- Sr2MgCu (Cmmm): r2SCAN+D4 electronic density of states near the Fermi level (within about 0.4 eV) 0.811 states/eV per atom